| crystal | space group | theory | result |
|---|---|---|---|
| UTeI | Pmmn | r2SCAN+rVV10 | magnitude of m_s(U) with SOC 2.67 μ_B |
| CsUH2Br8 | P-1 | r2SCAN+rVV10 | magnitude of m_s(U) with SOC 1.09 μ_B |
| Cs3Bi2PuS6 | C2/m | r2SCAN+rVV10 | magnitude of m_s(Pu) with SOC 4.55 μ_B; total spin moment M_spin with spin–orbit coupling (SOC) 4.84 μB per formula unit |
| Mn2SnS4 | Cmmm | r2SCAN | magnitude of m_s(Mn) with SOC 4.32 μ_B |
| K2NpBr6 | P-31m | r2SCAN+rVV10 | magnitude of m_s(Np) with SOC 2.82 μ_B; total spin moment M_spin with spin–orbit coupling (SOC) 2.88 μB per formula unit |
| Rb3PuCl6 | P21/c | r2SCAN+U | magnitude of m_s(Pu) with SOC 4.55 μ_B; total spin moment M_spin with spin–orbit coupling (SOC) 4.85 μB per formula unit |
| Na2PbNpI8 | P2/m | r2SCAN+U | magnitude of m_s(Np) with SOC 3.05 μ_B |
| Ba2IrGaN | P4/mmm | r2SCAN+rVV10 | magnitude of m_s(Ga) with SOC 0.22 μ_B |
| BaPuTi2O6 | Pmmm | r2SCAN+U | magnitude of m_s(Pu) with SOC 4.51 μ_B; magnitude of m_s(Ti) with SOC 0.35 μ_B; total spin moment M_spin with spin–orbit coupling (SOC) 5.85 μB per formula unit |
| FePd4Au3 | P4/mmm | r2SCAN | magnitude of m_s(Fe) with SOC 3.44 μ_B; total spin moment M_spin with spin–orbit coupling (SOC) 4.03 μB per formula unit |
| TiFePt2 | I4/mmm | r2SCAN | magnitude of m_s(Ti) with SOC 0.44 μ_B; magnitude of m_s(Fe) with SOC 3.03 μ_B; magnitude of m_s(Pt) with SOC 0.16 μ_B; total spin moment M_spin with spin–orbit coupling (SOC) 2.67 μB per formula unit |
| Tl3VSb3Se8 | R-3m | r2SCAN+rVV10 | magnitude of m_s(V) with SOC 1.85 μ_B |
| Zn2NiWO6 | P21/c | r2SCAN+U | magnitude of m_s(Ni) with SOC 1.69 μ_B |
| RbNaVTe3 | Cmcm | r2SCAN+rVV10 | magnitude of m_s(V) with SOC 1.39 μ_B |
| delta-Pu | - | r2SCAN | magnitude of m_s(Pu) with SOC 4.55 μ_B |
| CsCeTe2 | P63/mmc | r2SCAN+rVV10 | magnitude of m_s(Ce) with SOC 1.04 μ_B |